Y3PdAg2 (P4/mmm), at 1 gigapascals by DFT-HSE06 (remark: without LO-TO splitting) => highest zone-center phonon frequency 159 cm⁻¹
InAuSb2 (P-4m2) by DFT-PBEsol (remark: without LO-TO splitting) => highest zone-center phonon frequency 191 cm⁻¹
Mg2(BO3)F (Pnma) by DFT-PBEsol (remark: without LO-TO splitting) => highest zone-center phonon frequency 1407 cm⁻¹
AuSH (P-1) by r²SCAN+D3(BJ) (remark: without LO-TO splitting) => highest zone-center phonon frequency 4203 cm⁻¹
La3AgN3 (P4/mmm) by DFT-PBEsol (remark: without LO-TO splitting) => highest zone-center phonon frequency 547 cm⁻¹
Ta5W4Pt (P4/mmm) by MACE-MPA-0 (machine-learned potential) (remark: without LO-TO splitting) => highest zone-center phonon frequency 175 cm⁻¹
ordered Si0.5Ge0.3Sn0.2 (R3m) by DFT-PBEsol (remark: without LO-TO splitting) => highest zone-center phonon frequency 467 cm⁻¹
Ag3NO4 (P-43m) by MACE-MPA-0 (machine-learned potential) (remark: without LO-TO splitting) => highest zone-center phonon frequency 722 cm⁻¹